{"formula": "Al1 Hf1 N6 Zr4", "sg": "No. 12", "case": "-1% biaxial strain in the (001) plane", "xc": "DFT-r2SCAN", "longest Zr–neighbour distance in the first coordination sphere [angstrom]": 2.455, "out-of-plane strain ε_⊥ for the (001) orientation [%]": 0.650}